Computed values

At the DFT (r2SCAN) level, AgZn$_2$InSe$_4$ [#121] shows a lowest optical-branch frequency at the BZ center (negative for an imaginary mode) of 45.06 1/cm.
According to PET-MAD-S 1.6 (machine-learned potential), ScZrMo4 [F-43m] has a lowest optical-branch frequency at the BZ center (negative for an imaginary mode) of 154.3 1/cm.
According to PET-MAD-S 1.6+D3(BJ) (machine-learned potential), LiHg$_2$AlSe$_4$ [#82] has a lowest optical-branch frequency at the BZ center (negative for an imaginary mode) of 27.08 1/cm.
According to DFT (r2SCAN), Ca$_3$SiO [#74] (uniaxially strained by -1.2% along [010]) has a lowest optical-branch frequency at the BZ center (negative for an imaginary mode) of 14.86 1/cm.
According to DFT (LDA), B1 MgO (applied [001]–[110] shear of +1.5%) has a lowest optical-branch frequency at the BZ center (negative for an imaginary mode) of 413.9 1/cm, an average high-frequency dielectric constant of 3.098 and an isotropically averaged refractive index n(λ → ∞) of 1.760. In experiments on unstrained MgO (Fm-3m), the electronic permittivity is 3.01 (single crystal, two-oscillator Lorentz fit, IR reflectance dispersion analysis) and the refractive index is 1.7366 (at 589 nm, isotropic).
At the DFT (PBEsol) level, In$_2$Ga$_3$Sb$_5$ [#119] shows a lowest optical-branch frequency at the BZ center (negative for an imaginary mode) of 35.03 1/cm, a direction-averaged lattice contribution to the thermal conductivity at 300 K of 10.05 W/m·K, a κ$_L$ perpendicular to c at 300 K of 11.33 W/m·K and an isotropic average of the lattice thermal conductivity tensor at 300 K in the absence of isotopic disorder of 10.14 W/m·K.
According to DFT (r2SCAN), ZrRu$_3$B [#221] has a lowest optical-branch frequency at the BZ center (negative for an imaginary mode) of 148.9 1/cm.
At the DFT (PBEsol) level, SnSi$_3$Ge$_4$ [#160] shows a lowest optical-branch frequency at the BZ center (negative for an imaginary mode) of 44.53 1/cm, a direction-averaged lattice contribution to the thermal conductivity at 300 K of 26.52 W/m·K, a κ$_L$ perpendicular to c at 300 K of 32.94 W/m·K and an isotropic average of the lattice thermal conductivity tensor at 300 K in the absence of isotopic disorder of 31.65 W/m·K.
According to SG4, CdSb2 [I4122] has a lowest optical-branch frequency at the BZ center (negative for an imaginary mode) of 27.44 1/cm.
According to DFT (PBEsol), Zn$_3$C [#166] has a lowest optical-branch frequency at the BZ center (negative for an imaginary mode) of 67.16 1/cm.
At the DFT (PBEsol) level, L12 Au$_3$Li (at the lattice parameters of Au$_3$Cu) shows a lowest optical-branch frequency at the BZ center (negative for an imaginary mode) of 94.72 1/cm, an electron-phonon coupling parameter of 0.234 and a 300 K electron mean free path of 22.16 nm.
At the DFT (PBEsol) level, RbHI$_2$ [#140] shows a lowest optical-branch frequency at the BZ center (negative for an imaginary mode) of 21.43 1/cm, an average high-frequency dielectric constant of 3.496, an isotropically averaged refractive index n(λ → ∞) of 1.870 and an optical anisotropy Δn (n$_e$ − n$_o$) of -0.284.
At the DFT (r2SCAN) level, HgCdC$_4$N$_4$S$_4$ [#82] shows a lowest optical-branch frequency at the BZ center (negative for an imaginary mode) of 28.90 1/cm, an average high-frequency dielectric constant of 3.424, an isotropically averaged refractive index n(λ → ∞) of 1.850 and an optical anisotropy Δn (n$_e$ − n$_o$) of -0.208. Experiment gives it a refractive index of 1.9814 (single crystal, at 589.3 nm, in the basal plane, 293 K).
According to hybrid DFT (HSE06), Mn3ZnC [Pm-3m] (+1.2% biaxial strain in the (110) plane) has a lowest optical-branch frequency at the BZ center (negative for an imaginary mode) of 132.2 1/cm.
At the DFT (r2SCAN) level, Nb$_5$Zn [#189] (at the lattice parameters of Zr$_5$Zn) shows a lowest optical-branch frequency at the BZ center (negative for an imaginary mode) of -70.82 1/cm.
At the PET-OMAD-S (machine-learned potential) level, K2CdSiTe4 [I-42m] shows a lowest optical-branch frequency at the BZ center (negative for an imaginary mode) of 39.78 1/cm.
At the DFT (LDA) level, L12 Ni$_3$Ge (-4.5% biaxial strain parallel to (111), zero out-of-plane strain) shows a lowest optical-branch frequency at the BZ center (negative for an imaginary mode) of 198.0 1/cm.
At the MACE-MPA-0 (machine-learned potential) level, fluorite-type NiSi$_2$ (under biaxial strain of +1.2% in the (111) plane) shows a lowest optical-branch frequency at the BZ center (negative for an imaginary mode) of 250.2 1/cm.
According to DFT (r2SCAN), Zr$_2$Se [#194] (under biaxial strain of +1% in the (11-20) plane) has a lowest optical-branch frequency at the BZ center (negative for an imaginary mode) of 81.02 1/cm.
At the DFT (r2SCAN) level, Rb2PdF5 [P4/mmm] (+2.4% biaxial strain in the (100) plane, other dimensions held) shows a lowest optical-branch frequency at the BZ center (negative for an imaginary mode) of 43.78 1/cm.
According to DFT (PBEsol), AgCuIn$_2$S$_4$ [#82] has a lowest optical-branch frequency at the BZ center (negative for an imaginary mode) of 49.39 1/cm, a direction-averaged lattice contribution to the thermal conductivity at 300 K of 3.804 W/m·K, a c-axis phonon thermal conductivity κ$_{ph}$ at T = 300 K of 3.635 W/m·K and an isotropic average of the lattice thermal conductivity tensor at 300 K in the absence of isotopic disorder of 3.817 W/m·K.
According to MACE-MPA-0+D3(BJ) (machine-learned potential), Cu2MgIn2Se5 [Cm] has a lowest optical-branch frequency at the BZ center (negative for an imaginary mode) of 34.59 1/cm.
At the PET-OMAD-S (machine-learned potential) level, Ruddlesden-Popper Sr$_2$TiO$_4$ [#139] (+1.5% biaxial strain parallel to (110), zero out-of-plane strain) shows a lowest optical-branch frequency at the BZ center (negative for an imaginary mode) of 82.32 1/cm.
According to DFT (r2SCAN), SrCuH$_3$ [#36] has a lowest optical-branch frequency at the BZ center (negative for an imaginary mode) of 96.75 1/cm, an average high-frequency dielectric constant of 5.594 and an isotropically averaged refractive index n(λ → ∞) of 2.365.